DFT results

GW (G0W0@r²SCAN) predicts that Mg<sub>2</sub>PdO<sub>4</sub> [Cmmm] has a computed smallest direct gap of 3.80 eV, a quasiparticle renormalization factor Z at the VBM of 0.74, a renormalisation factor Z at the conduction-band minimum of 0.77, a computed band gap including spin-orbit coupling of 3.79 eV and a computed minimum vertical band gap in the presence of SOC of 3.79 eV.
HSE06 predicts that CaCrO<sub>3</sub> [P-1] has a computed smallest direct gap of 2.40 eV.